Simulation summary

Compound & Space group & Method & Result \\
\hline
BiSbS3 & Pnma & r²SCAN+rVV10 & rms displacement of S along the a axis at 298 K 0.138 Å; rms vibrational amplitude of S in the b direction at 298 K 0.120 Å; rms displacement of S along c at 298 K 0.133 Å \\
La2MgO6Zr & P2_1/c & DFT-r2SCAN & rms displacement of La along the a axis at 298 K 0.074 Å; rms vibrational amplitude of La in the b direction at 298 K 0.075 Å; rms displacement of La along c at 298 K 0.073 Å; rms displacement of Mg along the a axis at 298 K 0.070 Å; rms vibrational amplitude of Mg in the b direction at 298 K 0.070 Å; rms displacement of Mg along c at 298 K 0.069 Å \\
Al2CaN4Si & Pmn2_1 & DFT-r2SCAN & rms displacement of Ca along the a axis at 298 K 0.065 Å; rms vibrational amplitude of Ca in the b direction at 298 K 0.079 Å; rms displacement of Ca along c at 298 K 0.073 Å; rms displacement of Al along the a axis at 298 K 0.061 Å; rms vibrational amplitude of Al in the b direction at 298 K 0.060 Å; rms displacement of Al along c at 298 K 0.058 Å \\
Dy2S5Sn & Pbam & DFT-r2SCAN & rms displacement of S along the a axis at 298 K 0.084 Å; rms vibrational amplitude of S in the b direction at 298 K 0.081 Å; rms displacement of S along c at 298 K 0.081 Å \\
MnCrGeO6 & P42nm & r²SCAN+U & rms displacement of Mn along c at 298 K 0.046 Å; root-mean-square displacement of manganese perpendicular to the c axis at 298 K 0.050 Å; rms displacement of Cr along c at 298 K 0.046 Å; root-mean-square displacement of chromium perpendicular to the c axis at 298 K 0.053 Å; rms displacement of Ge along c at 298 K 0.048 Å; root-mean-square displacement of germanium perpendicular to the c axis at 298 K 0.054 Å \\
Ba2GaPSn & P2_1/m & r²SCAN+rVV10 & rms displacement of Ba along the a axis at 298 K 0.128 Å; rms vibrational amplitude of Ba in the b direction at 298 K 0.110 Å; rms displacement of Ba along c at 298 K 0.111 Å; rms displacement of Ga along the a axis at 298 K 0.111 Å; rms vibrational amplitude of Ga in the b direction at 298 K 0.108 Å; rms displacement of Ga along c at 298 K 0.127 Å \\
CdZr4(PO4)6 & R-3 & DFT-r2SCAN & rms displacement of Cd along c at 298 K 0.071 Å; root-mean-square displacement of cadmium perpendicular to the c axis at 298 K 0.131 Å; rms displacement of Zr along c at 298 K 0.068 Å; root-mean-square displacement of zirconium perpendicular to the c axis at 298 K 0.070 Å; rms displacement of P along c at 298 K 0.082 Å; root-mean-square displacement of phosphorus perpendicular to the c axis at 298 K 0.071 Å \\
BaCaVO(PO4)2 & P21/c & r²SCAN+U & rms displacement of O along the a axis at 298 K 0.103 Å; rms vibrational amplitude of O in the b direction at 298 K 0.098 Å; rms displacement of O along c at 298 K 0.103 Å \\
Na2O4Se & Fddd & DFT-r2SCAN & rms displacement of O along the a axis at 298 K 0.133 Å; rms vibrational amplitude of O in the b direction at 298 K 0.135 Å; rms displacement of O along c at 298 K 0.126 Å \\
Ca3N6SnZr2 & C2/m & DFT-r2SCAN & rms displacement of Sn along the a axis at 298 K 0.060 Å; rms vibrational amplitude of Sn in the b direction at 298 K 0.060 Å; rms displacement of Sn along c at 298 K 0.064 Å; rms displacement of N along the a axis at 298 K 0.068 Å; rms vibrational amplitude of N in the b direction at 298 K 0.068 Å; rms displacement of N along c at 298 K 0.067 Å \\
HfO4Zr & P2_1 & DFT-r2SCAN & rms displacement of O along the a axis at 298 K 0.069 Å; rms vibrational amplitude of O in the b direction at 298 K 0.072 Å; rms displacement of O along c at 298 K 0.068 Å \\
FeSn2 & I4/mcm & DFT-r2SCAN & rms displacement of Fe along c at 298 K 0.080 Å; root-mean-square displacement of iron perpendicular to the c axis at 298 K 0.077 Å; rms displacement of Sn along c at 298 K 0.086 Å; root-mean-square displacement of tin perpendicular to the c axis at 298 K 0.082 Å \\
F8SiZn2 & C2/m & DFT-r2SCAN & rms displacement of F along the a axis at 298 K 0.102 Å; rms vibrational amplitude of F in the b direction at 298 K 0.110 Å; rms displacement of F along c at 298 K 0.106 Å \\
Ca2CoO6Ti & P2_1/c & r²SCAN+U & rms displacement of Ca along the a axis at 298 K 0.079 Å; rms vibrational amplitude of Ca in the b direction at 298 K 0.082 Å; rms displacement of Ca along c at 298 K 0.079 Å; rms displacement of Co along the a axis at 298 K 0.049 Å; rms vibrational amplitude of Co in the b direction at 298 K 0.050 Å; rms displacement of Co along c at 298 K 0.049 Å \\
Ga2GeMgN4 & I-42m & DFT-r2SCAN & rms displacement of Mg along c at 298 K 0.073 Å; root-mean-square displacement of magnesium perpendicular to the c axis at 298 K 0.066 Å; rms displacement of Ga along c at 298 K 0.061 Å; root-mean-square displacement of gallium perpendicular to the c axis at 298 K 0.059 Å; rms displacement of Ge along c at 298 K 0.054 Å; root-mean-square displacement of germanium perpendicular to the c axis at 298 K 0.055 Å \\
Bi2MgSr2 & Cmc2_1 & r²SCAN+rVV10 & rms displacement of Sr along the a axis at 298 K 0.114 Å; rms vibrational amplitude of Sr in the b direction at 298 K 0.131 Å; rms displacement of Sr along c at 298 K 0.154 Å; rms displacement of Mg along the a axis at 298 K 0.110 Å; rms vibrational amplitude of Mg in the b direction at 298 K 0.125 Å; rms displacement of Mg along c at 298 K 0.140 Å \\